Simulation summary

At the BEEF-vdW level, Lu$_2$STe in R3m (remark: without LO-TO splitting) shows a highest optical phonon frequency at Γ of 285 cm⁻¹.
According to r2SCAN+rVV10, As$_2$Na$_8$Po in Immm has a hole mass along the a-axis of 0.32 m_0, a hole effective mass along b of 2.2 m_0 and an effective mass of holes in the c direction of 11 m_0.
At the DFT (r2SCAN) level, CdF$_5$Rh in C2/c shows an average Bader volume of Cd of 14.0 Å3, an average Bader volume of Rh of 12.4 Å3 and an average Bader volume of F of 14.6 Å3.
At the r2SCAN+rVV10 level, Ag$_3$Ba$_2$Sb$_4$Zn in P$\bar{4}$m2 shows a worst-axis ρ$_{0λ}$ of 583 ×10⁻¹⁶ Ω m².
According to DFT (r2SCAN), FeNb$_4$Si in P4/mcc has a DOS at the Fermi level of 0.91 per eV per atom.
At the DFT (r2SCAN) level, Ba4Ag3Ga in Pmm2 shows an interband contribution to ε$_2$ at 3 eV of 6.3 and an interband contribution to ε$_2$ at 5 eV of 3.6.
At the DFT (r2SCAN) level, AuPd$_2$Sb in Fm$\bar{3}$m shows an electronic density of states N(E$_F$) with SO coupling of 0.31 per eV per atom.
At the r2SCAN+U level, Co$_5$Li$_6$O$_{28}$P$_8$ in P$\bar{1}$ shows a ΔE$_f$ of -2.33 eV per atom.
According to hybrid DFT (HSE06), AtO$_2$PbSb in Cmcm has a calculated bandgap of 2.11 eV.
According to DFT (r2SCAN), Al$_3$GaMn in R$\bar{3}$m has a maximum local magnetic moment of 1.86 Bohr magnetons, a magnetization of 0.00 T, a magnitude of the spin polarization at the Fermi level of 0.00 % and a lowest energy among non-FM spin configurations, referenced to FM of -147 meV per magnetic atom.
According to r2SCAN+rVV10, Ac$_3$CPb in Pm$\bar{3}$m has a volumetric mass density of 9.24 g/cm3, an energy relative to competing phases of 78 meV atom⁻¹, a cohesive energy per atom of 4.84 eV per atom and a DOS at E$_F$ of 0.51 per eV per atom.
According to r2SCAN+U, K2FeF4 in I4/mmm has a single-axis rms displacement u$_{rms}$ (K, 0 K) of 0.064 Å, a single-axis rms displacement u$_{rms}$ (Fe, 0 K) of 0.043 Å and a single-axis rms displacement u$_{rms}$ (F, 0 K) of 0.076 Å.